We ran r²SCAN on CsBi2F7 (space group Cmmm) and found that its unit cell volume (Z = 2) is 392.9 Å³.
When ScNb2Tc2 (space group I4/mmm) is calculated with r²SCAN, the unit cell volume (Z = 2) is 168.8 Å³.
We ran PET-OMAD-S (machine-learned potential) on CuSbSe2 (space group P3m1) and found that its unit cell volume is 99.34 Å³, its number of formula units Z is 1 and its volume per atom is 24.83 Å³.
When C2H8MgN2O4S2 (space group P21/c) is calculated with r²SCAN+D3(BJ), the unit cell volume is 456.5 Å³, the number of atoms in the cell is 38 and the volume per atom is 12.01 Å³.
When C6H14Cl4CoAs2 (space group P21/c) is calculated with HSE06+D3, the unit cell volume is 1305 Å³ and the number of formula units Z is 4.
When Ca2C3 (space group C2/m) is calculated with PBEsol, the unit cell volume is 142.2 Å³ and the number of formula units Z is 2.
When BaAs2P (space group C2/m) is calculated with LDA, the unit cell volume (16 atoms) is 403.3 Å³.
We ran MACE-MPA-0 (machine-learned potential) on Ti2CoNi2Si4 (space group P-3m1) and found that its unit cell volume (9 atoms) is 127.5 Å³.
When MgHgHF3 (space group Cmcm) is calculated with optB88-vdW, the unit cell volume is 314.0 Å³ and the number of formula units Z is 4.
When In2CCl2 (space group P-3m1) is calculated with HSE06, the unit cell volume (Z = 1) is 107.2 Å³ and the volume per atom is 21.45 Å³.
When BaAg2SiSe2Te2 (space group Fmm2) is calculated with PBEsol, the unit cell volume (Z = 4) is 895.5 Å³.
When Bi-IV (space group Cmce) is calculated with PBEsol, the unit cell volume is 493.6 Å³, the number of atoms in the cell is 16 and the volume per atom is 30.85 Å³.
We ran LDA on 2H-CuGaO2 (space group P63/mmc) and found that its unit cell volume is 85.83 Å³ and its number of formula units Z is 2.
When KTlSe (space group R3m) is calculated with r²SCAN+rVV10, the unit cell volume (hexagonal axes) is 304.3 Å³, the number of atoms in the cell is 9 and the volume per atom is 33.81 Å³.
When Pb2FeNbO6 (space group P4/mmm) is calculated with PBEsol, the unit cell volume is 124.8 Å³ and the number of atoms in the cell is 10.
When green phase BaEr2CuO5 is calculated with r²SCAN+D3, the unit cell volume (Z = 4) is 474.1 Å³.